TiKCsSe₃ (space group C2/m); r²SCAN+rVV10; energy offset between the first and second valence bands: 0.00 eV
Ga₂In₆TeSe₇, neutral Ga-on-Se antisite (GaSe) (site 4 of 7) in a sheet, 32-site supercell; HSE06 (remark: doubtful: the k-mesh, or the interpolation on it, may be too coarse); total magnetic moment per cell: 0.000 μ_B; largest on-site spin moment: 0.000 μ_B
FrAsP₂O₈ (space group P3̄); r2SCAN; electron occupation of the 4s subshell per arsenic atom: 0.6; centre of gravity of the occupied As 4s states with respect to the top of the valence band: -11.62 eV; electron occupation of the 4p subshell per arsenic atom: 1.2; centre of gravity of the occupied As 4p states with respect to the top of the valence band: -7.87 eV; electron occupation of the 3p subshell per phosphorus atom: 1.1; centre of gravity of the occupied P 3p states with respect to the top of the valence band: -5.26 eV
a-As₁₃Te₆₃Se₂₄; r²SCAN+rVV10 (remark: a learned potential made the glass; this method failed its lab check; its conductivities tend to be low); vibrational thermal conductivity at 600 K in the Allen–Feldman model: 0.137 W/mK
In3HfBr7 (space group Cm); r²SCAN+rVV10; calculated bandgap: 1.99 eV
In₂K₃P₃ (space group Cmcm); r²SCAN+rVV10; E_hull: 24 meV per atom; cohesive energy: 2.84 eV atom⁻¹; ρ: 3.12 g/cc
GaFe (space group P4/mmm); r2SCAN; ρ: 8.10 g/cc; cohesive energy: 3.85 eV atom⁻¹; density of states at the Fermi energy: 0.206 per eV per atom
CdSiO3 (space group P-1); r2SCAN; magnetization M: 0.00 μB per atom
Sb₂SSe₂, 2D slab; rev-vdW-DF2; E_form: -0.25 eV atom⁻¹
V3Cl8 (space group C2/m); r²SCAN+U+rVV10; effective electron mass in the b direction: 4.2 m0; electron mass parallel to the a-axis: 5.5 m0
MoCu₂O₄ (space group Fddd), native O interstitial (Oᵢ), at the allowed chemical potentials that minimize its formation energy; r²SCAN with HSE06 band edges (remark: further charges may be stable); formation energy (charge -1, Fermi level at VBM): 2.10 eV; formation energy (charge -2, Fermi level at VBM): 3.78 eV
Li3NbO4 (space group I-43m); r2SCAN (remark: without LO-TO splitting); highest optical phonon frequency at Γ: 827 cm-1
InCoSr₃O₆ (space group R3̄c), at a temperature of 600 K; r²SCAN+U; 3rd-order/2nd-order force ratio in percent for thermal displacements with classical statistics: 20; % of heat-carrying phonon scattering from 4ph processes: 7; percentage of κ_lat carried by phonon coherences: 15
LaSiP₃ (space group P2₁/c), hole carriers; r²SCAN with spin–orbit coupling (remark: The undoped crystal's own electrons and holes change the coefficient by 10 μV/K or more up to 10¹⁸ per cm³ at 900 K, and the second set's often at heavier doping and lower temperature too. Those values hang on the gap, and on giving electrons and holes the same relaxation time. r2SCAN usually makes a gap too narrow. HSE06 gives these bands a gap of 1.27 eV); thermoelectric power at 600 K and a carrier density of 1e+18 cm⁻³: 693 μV K⁻¹; thermoelectric power at 600 K and a carrier density of 1e+19 cm⁻³: 495 μV K⁻¹; thermoelectric power at 600 K and a carrier density of 1e+20 cm⁻³: 297 μV K⁻¹; thermoelectric power at 600 K and a carrier density of 1e+21 cm⁻³: 105 μV K⁻¹
Zn8Si18O41(BO3)2 (space group P1); r2SCAN; E_form: -2.68 eV atom⁻¹
AgGa2BiSe2 (space group I-4m2); r2SCAN; E_form: -0.28 eV atom⁻¹
InGaAsP (space group R3m); r²SCAN+rVV10 shifted to the HSE06 gap; refractive index extrapolated to infinite wavelength: 3.23; clamped-ion dielectric permittivity ε(∞): 10.4; optical constant n at 589 nm: 3.67; static electronic birefringence: 0.010; birefringence at 589 nm: 0.022; direct absorption edge (α = 1 μm⁻¹): 0.81 eV
InCuTi₂ (space group P4/mmm); SevenNet-l3i5 (machine-learned potential); lowest zone-center optical phonon frequency (negative if imaginary): 81.11 cm-1
In₃Ni₂ (space group P3̄m1), Ni-site Cu (CuNi), 1/12 substitution; HSE06; density of states within about 0.4 eV of the Fermi energy: 0.258 states/eV per atom
SnNi₉Hf₂ (space group P4/mmm); r2SCAN; imaginary dielectric function ε2 (interband only) at 0.5 eV: 15; imaginary dielectric function ε2 (interband only) at 0.75 eV: 26; imaginary dielectric function ε2 (interband only) at 1 eV: 52; imaginary dielectric function ε2 (interband only) at 1.25 eV: 40; imaginary dielectric function ε2 (interband only) at 1.5 eV: 50; imaginary dielectric function ε2 (interband only) at 2 eV: 31
Sr₂Sb₂O₂S₃ (space group C2/m); r²SCAN with spin–orbit coupling; largest principal value of the undoped σ/τ tensor at 600 K: 4.1e-05 ×10¹⁸ per Ω m s; largest principal value of the undoped σ/τ tensor at 900 K: 0.0054 ×10¹⁸ per Ω m s; undoped electrical conductivity normalised by relaxation time τ (second principal axis, 600 K): 2.8e-05 ×10¹⁸ per Ω m s; undoped electrical conductivity normalised by relaxation time τ (second principal axis, 900 K): 0.0036 ×10¹⁸ per Ω m s; smallest principal value of intrinsic σ/τ at 600 K: 3e-06 ×10¹⁸ per Ω m s; smallest principal value of intrinsic σ/τ at 900 K: 0.00036 ×10¹⁸ per Ω m s
AuLa₅Si₂ (space group I4/mcm); r2SCAN; zz component of the Si electric-field-gradient tensor in its principal axis system: 2.19 ×10²¹ V/m²; ηQ(Si): 0.50
HfCdN₂ (space group R3̄m), lattice parameters set to ZnHfN₂ values; LDA; calculated bandgap: 0.62 eV
InRb₄Br₅ (space group I4); r²SCAN+rVV10; cell volume per atom: 39.0 Å3/atom
GaFeGe (space group Fddd), (0 1 0) surface plane, thickness t = 6.4 Å; HSE12s (remark: doubtful: it includes the strain energy of another functional's geometry); surface formation energy: 0.59 J/m2
PdSrO₃ (space group Pnma); r2SCAN; hole mass along the b-axis: 1.9 m0; a-axis hole effective mass: 3.3 m0; mh* along c: 6.8 m0
Fr₃TeS (space group P6̄); PBEsol; elastic stiffness constant C33: 18.78 GPa; elastic stiffness constant C44: 8.27 GPa; max. Γ phonon freq. (computed cell): 466.1 cm-1; ν_VRH: 0.306; longitudinal wave speed cL in a polycrystal: 1.925 km s⁻¹; aggregate shear-wave velocity VS: 1.018 km s⁻¹
MoNb₂Mg₂O₈ (space group C2/c); HSE06; largest absolute integrated magnetization in any Mo atomic sphere: 1.65 μ_B; largest absolute integrated magnetization in any Nb atomic sphere: 0.23 μ_B
Pt₅Ba₂P (space group I4mm); r2SCAN; imaginary dielectric function ε2 (interband only) at 3 eV: 12; imaginary dielectric function ε2 (interband only) at 5 eV: 6.8
Zr4ZnGa3 (space group Pmm2); r2SCAN; elastic stiffness C44: 66.2 GPa; elastic stiffness C55: 63.3 GPa; elastic stiffness C66: 132 GPa
CsCoHfS3 (space group P21/m); r²SCAN shifted to the HSE06 gap; calculated blueshift of the absorption onset from the bandgap: 0.12 eV; direct absorption edge (α = 10 μm⁻¹): 1.94 eV; α_dir(589 nm): 6.6 per μm; ideal solar cell efficiency η (thickness L = 0.5 μm, direct absorption): 29.1 %
Ba₂AsI (space group R3̄m); r²SCAN+rVV10 shifted to the HSE06 gap; calculated blueshift of the absorption onset from the bandgap: 0.02 eV; direct absorption edge (α = 10 μm⁻¹): 2.49 eV; α_dir(589 nm): 6.0 per μm; ideal solar cell efficiency η (thickness L = 0.5 μm, direct absorption): 26.0 %